DFT results

compound; symmetry; theory; remark; result
PbGe3Se2Te2; Cm; PET-OMat-S (machine-learned potential); -; "unit cell volume (Z = 2) 449.8 Å³; volume per atom 28.11 Å³"
Ta5NbN6; Cm; GGA-PBEsol; -; "volume of the conventional unit cell 269.3 Å³; number of atoms in the cell 24"
LiVO2Cl2; P21; r²SCAN; -; "unit cell volume (Z = 2) 195.8 Å³; volume per atom 16.32 Å³"
Pd15P2; R-3; r²SCAN; -; cell volume (hexagonal axes, Z = 3) 762.4 Å³
BaPtCd2; Cmcm; GGA-PBE; -; unit cell volume (16 atoms) 427.7 Å³
LiCoF4; P21/c; MACE-MPA-0 (machine-learned potential); not the ground state; "cell volume 140.3 Å³; number of atoms in the cell 12; volume per atom 11.69 Å³"
Cd2ZnS3; C2; GGA-PBEsol; -; "unit-cell volume 544.6 Å³; number of formula units Z 4; volume per atom 22.69 Å³"
Ba4Co6F19; C2; r2SCAN+U; -; "volume of the conventional unit cell (58 atoms) 840.4 Å³; volume per atom 14.49 Å³"
Sr6SbP5; P31m; BLYP; -; "unit cell volume (Z = 1) 384.4 Å³; volume per atom 32.03 Å³"
Ti2PtAl3; P3m1; GGA-PBEsol; -; "unit-cell volume 95.79 Å³; number of atoms in the cell 6"
InAlN2; P3m1; r2SCAN+rVV10; -; "cell volume V 51.47 Å³; number of formula units Z 1; volume per atom 12.87 Å³"
Sc2NiAs; Amm2; PET-OMat-S (machine-learned potential); -; "unit-cell volume 142.8 Å³; number of atoms in the cell 8; volume per atom 17.85 Å³"